Computed values

Cs$_2$Li$_2$HfTe$_4$ in No. 21 was studied in r2SCAN+SOC, where its spin splitting of the valence band equals 0.00 meV, its valence-band spin-splitting strength α$_v$ equals 0.11 eV Å, its conduction-band spin splitting equals 3 meV and its conduction-band spin-splitting coefficient α equals 0.09 eV Å.
Sr$_3$OTe$_2$ in No. 15 was studied in r2SCAN+SOC, where its spin splitting of the valence band equals 0.00 meV, its valence-band spin-splitting strength α$_v$ equals 0.00 eV Å, its conduction-band spin splitting equals 0.00 meV and its conduction-band spin-splitting coefficient α equals 0.00 eV Å.
Within r2SCAN+SOC, K2PbBr4 in Cmmm is found to have a spin splitting of the valence band of 0.00 meV, a valence-band spin-splitting strength α$_v$ of 0.00 eV Å, a conduction-band spin splitting of 0.00 meV and a conduction-band spin-splitting coefficient α of 0.00 eV Å.
Within r2SCAN+SOC, C$_8$H$_{12}$N$_6$O$_7$ in No. 4 is found to have a spin splitting of the valence band of 0.00 meV and a conduction-band spin splitting of 0.00 meV.
Within r2SCAN+SOC, InNbO$_3$ in No. 148 is found to have a spin splitting of the valence band of 0.00 meV, a valence-band spin-splitting strength α$_v$ of 0.00 eV Å, a conduction-band spin splitting of 0.00 meV and a conduction-band spin-splitting coefficient α of 0.00 eV Å.
Ag$_2$PdCl$_6$ in No. 58 was studied in r2SCAN+SOC, where its spin splitting of the valence band equals 0.00 meV, its valence-band spin-splitting strength α$_v$ equals 0.00 eV Å, its conduction-band spin splitting equals 0.00 meV and its conduction-band spin-splitting coefficient α equals 0.00 eV Å.
Within r2SCAN+SOC, Tl2GaPaCl8 in P2/m is found to have a spin splitting of the valence band of 0.00 meV, a valence-band spin-splitting strength α$_v$ of 0.00 eV Å, a conduction-band spin splitting of 0.00 meV and a conduction-band spin-splitting coefficient α of 0.00 eV Å.
Within r2SCAN+SOC, AuAlS$_2$ in No. 49 is found to have a spin splitting of the valence band of 0.00 meV, a valence-band spin-splitting strength α$_v$ of 0.00 eV Å, a conduction-band spin splitting of 0.00 meV and a conduction-band spin-splitting coefficient α of 0.00 eV Å.
Within r2SCAN+SOC, Cs2InAlCl6 in Fm-3m is found to have a spin splitting of the valence band of 0.00 meV, a valence-band spin-splitting strength α$_v$ of 0.00 eV Å, a conduction-band spin splitting of 0.00 meV and a conduction-band spin-splitting coefficient α of 0.00 eV Å.
Within r2SCAN+SOC, Ba$_2$LaPaS$_6$ in No. 14 is found to have a spin splitting of the valence band of 0.00 meV, a valence-band spin-splitting strength α$_v$ of 0.00 eV Å, a conduction-band spin splitting of 0.00 meV and a conduction-band spin-splitting coefficient α of 0.00 eV Å.
Within r2SCAN+SOC, (NH$_4$)$_2$BeF$_4$ in No. 62 is found to have a spin splitting of the valence band of 0.00 meV, a valence-band spin-splitting strength α$_v$ of 0.00 eV Å, a conduction-band spin splitting of 0.00 meV and a conduction-band spin-splitting coefficient α of 0.00 eV Å.
Within r2SCAN+SOC, KAg2SbS4 in I-42m is found to have a spin splitting of the valence band of 0.00 meV and a conduction-band spin splitting of 0.00 meV.
NbSBr$_3$ in No. 15 was studied in r2SCAN+SOC, where its spin splitting of the valence band equals 0.00 meV, its valence-band spin-splitting strength α$_v$ equals 0.00 eV Å, its conduction-band spin splitting equals 0.00 meV and its conduction-band spin-splitting coefficient α equals 0.00 eV Å.
Within r2SCAN+SOC, RbHS$_2$O$_7$ in No. 14 is found to have a spin splitting of the valence band of 0.00 meV, a valence-band spin-splitting strength α$_v$ of 0.00 eV Å, a conduction-band spin splitting of 0.00 meV and a conduction-band spin-splitting coefficient α of 0.00 eV Å.
PON in No. 145 was studied in r2SCAN+SOC, where its spin splitting of the valence band equals 0.00 meV and its conduction-band spin splitting equals 18 meV.
Within r2SCAN+SOC, Ba$_2$AgAs in No. 225 is found to have a spin splitting of the valence band of 0.00 meV, a valence-band spin-splitting strength α$_v$ of 0.00 eV Å, a conduction-band spin splitting of 0.00 meV and a conduction-band spin-splitting coefficient α of 0.00 eV Å.